| Formula | Space group | System | Functional | Result |
|---|---|---|---|---|
| maricite-type VMgAgO4 | - | electron transport | HSE06+SOC | peak thermoelectric power factor per relaxation time at 600 K 12 ×10¹⁰ W/(m K² s); peak thermoelectric power factor per relaxation time at 900 K 15 ×10¹⁰ W/(m K² s) |
| Ba5Zn2B4O12F2 | #15 | electron transport | r2SCAN+SOC | peak thermoelectric power factor per relaxation time at 300 K 3.2 ×10¹⁰ W/(m K² s); peak thermoelectric power factor per relaxation time at 600 K 7.7 ×10¹⁰ W/(m K² s); peak thermoelectric power factor per relaxation time at 900 K 12 ×10¹⁰ W/(m K² s) |